First-principles data

With HSE06, we obtain for CaZnSbH (space group R-3m) a calculated band gap of 1.17 eV.
Calculations on (XeF2)(IF5) (space group I4/m) with HSE06 yield a calculated band gap of 4.88 eV.
With r2SCAN, we obtain for Gd2CoSn4 (space group Pnma) a calculated band gap of 0.00 eV.
With HSE06, we obtain for Cd₂Cl₈PdRb₂ (space group #12) a calculated band gap of 3.43 eV.
Calculations on Na3CoO4 (space group Fmm2) with HSE06 yield a calculated band gap of 2.18 eV.
Calculations on CuGa₂ITe₃ (space group #8) with HSE06 yield a calculated band gap of 1.32 eV.
With DD-r2SCANH, we obtain for B₂ErO₆Sc (space group #148) (remark: 4f levels left out) a calculated band gap of 8.29 eV.
With r2SCAN, we obtain for Fe₂₅Mo₄ (space group #217) a calculated band gap of 0.00 eV.
Calculations on Ag₄BaY (space group #216) (in the BaYPt₄ lattice) with PBEsol yield a calculated band gap of 0.00 eV.
Calculations on Cd₄Cu₂La₃ (space group #12) with HSE06 yield a calculated band gap of 0.00 eV.
Calculations on BiHf₂O₈Sc (space group #3) with DD-r2SCANH with spin-orbit coupling yield a calculated band gap of 3.85 eV.
With TASK, we obtain for BaCaCdSe₃ (space group #63) a calculated band gap of 3.20 eV.
With HSE06, we obtain for bismuth oxysulphide (Bi₂O₂S) (space group #58) a calculated band gap of 1.60 eV.
With r2SCAN, we obtain for Au₄LaPd (space group #216) a calculated band gap of 0.00 eV.
With HSE06, we obtain for KNiF5 (space group P21/c) a calculated band gap of 3.40 eV.
With r2SCANh, we obtain for AgBSe2 (space group I-42d) a calculated band gap of 2.69 eV.